Calculated properties

PBEsol gives Pb$_{3}$SeTe$_{2}$ in P-3m1 a unit-cell volume of 190.0 Å³, a number of formula units Z of 1 and a volume per atom of 31.67 Å³.